| Compound | Space group | Method | Remark | Result |
|---|---|---|---|---|
| Li₂CN₂ | Fdd2, no. 43 | r²SCAN+rVV10 | - | total magnetic moment 0.00 μB per formula unit |
| β-Lu₂Si₂O₇ | - | r²SCANh | - | total spin moment 0.00 μB per formula unit |
| La₂YSb₂ (lanthanum yttrium antimonide) | P4/mbm, no. 127 | PBEsol | - | net magnetic moment 0.00 μB/formula unit |
| TiOF | P4/mmm, no. 123 | r2SCAN | the magnetic order is undecided | net magnetic moment 0.00 μB/formula unit |
| PbSe (lead selenide) | Cmcm, no. 63 | r²SCAN+rVV10 | - | magnetic moment 0.00 μB/formula unit |
| FeOCl-type ZrNBr | - | r²SCAN+D4 | - | net moment m per formula unit 0.00 μB |
| RbMg₂BiTe (rubidium magnesium bismuth telluride) | Pnma, no. 62 | r²SCAN+rVV10 | - | magnetic moment 0.00 μB per formula unit |
| Rb2Mn(SeO4)2·6H2O | P21/c | r²SCAN+U | - | total magnetic moment 5.00 μB/formula unit |
| H2CrO2 | Cmc21 | rVV10 | not the ground state | total magnetic moment 4.0 μB per formula unit |
| CsAlTiO₄ (cesium aluminum titanium oxide) | Pna2₁, no. 33 | r²SCAN+rVV10 | - | total spin moment 0.00 μB/formula unit |
| CdNi2O4 | Imma | r²SCAN+U | - | magnetic moment per formula unit 2.00 μB |
| MnS₂ (manganese sulfide) | Pa-3, no. 205 | LDA | - | total spin moment 1.00 μB per formula unit |
| Ni₄Zn₃Si (nickel zinc silicide) | Im-3m, no. 229 | r2SCAN | - | magnetic moment 0.00 μB/formula unit |
| ThCu2Si2 | I4/mmm | r2SCAN | - | net magnetic moment 0.00 μB/formula unit |
| BaLa₃Cr₃TiO₁₂ | Pmmm, no. 47 | r²SCAN+U | - | net moment m per formula unit 0.00 μB |
| Cu₂ZnSiTeS₃ | Cm, no. 8 | r2SCAN | - | net magnetic moment 0.00 μB per formula unit |
| RbEu(CO₃)₂ | R-3, no. 148 | r2SCAN | the magnetic order is undecided | total magnetic moment 6.0 μB/formula unit |
| CaCd₂₄Be₇O₃₂ (calcium cadmium beryllium oxide) | Cm, no. 8 | HSE06 | - | net moment m per formula unit 0.00 μB |
| Mg₂ZnTe (magnesium zinc telluride) | Fm-3m, no. 225 | r²SCAN+rVV10 | - | net moment m per formula unit 0.00 μB |
| Ba₃TeO₆ | R-3, no. 148 | r2SCAN | - | net magnetic moment 0.00 μB per formula unit |
| HfZrVS₆ (hafnium zirconium vanadium sulfide) | P312, no. 149 | r²SCAN+D3(BJ) | another spin order may be lower | magnetic moment per formula unit 1.00 μB |
| IrAsO4 | I41md | PBEsol | - | total spin moment 0.15 μB/formula unit |
| SrVGe3 | P63/mmc | r2SCAN | - | net moment 0.00 μB/formula unit |
| AgMg₂GaS₄ (silver magnesium gallium sulfide) | Pmn2₁, no. 31 | r²SCAN+rVV10 | - | magnetic moment 0.00 μB per formula unit |